Simulation summary

Compound & Space group & Method & Remark & Magnetic moment [μB/formula unit] \\
\hline
Mn$_{3}$V$_{2}$SbO$_{12}$ & Cc, no. 9 & r2SCAN+U & - & 12.00 \\
K$_{2}$YNpS$_{4}$ (potassium yttrium neptunium sulfide) & P2/m, no. 10 & r2SCAN+rVV10 & - & 4.0 \\
YZrV$_{2}$Si$_{2}$ (yttrium zirconium vanadium silicide) & P4mm, no. 99 & DFT-r2SCAN & the magnetic order is undecided & 0.58 \\
Y$_{3}$Sc$_{2}$Ge$_{3}$ (yttrium scandium germanide) & P6$_{3}$/mcm, no. 193 & DFT-r2SCAN & the magnetic order is undecided & 0.70 \\
VNbO4 & Cmmm & PBE+U & other calculations of this phase find no net moment & 1.89 \\
Ca$_{4}$F$_{7}$ (calcium fluoride) & Immm, no. 71 & r2SCAN+rVV10 & - & 0.00 \\
BaLa4Al3Si7 & P-6m2 & DFT-r2SCAN & - & 0.00 \\
Rb$_{2}$InBrCl$_{2}$ & I4/mmm, no. 139 & optB86b-vdW & - & 0.00 \\
Ta$_{6}$Ni$_{7}$ intermetallic & R$\bar{3}$m, no. 166 & DFT-r2SCAN & - & 0.00 \\
L12 Fe$_{3}$Pt & Pm$\bar{3}$m, no. 221 & DFT-r2SCAN & - & 9.41 \\
BaSe$_{2}$ (barium selenide) & I4/mcm, no. 140 & r2SCAN+rVV10 & - & 0.00 \\
Pb$_{2}$Ge$_{3}$Te$_{5}$ & R3m, no. 160 & r2SCAN+rVV10 & - & 0.00 \\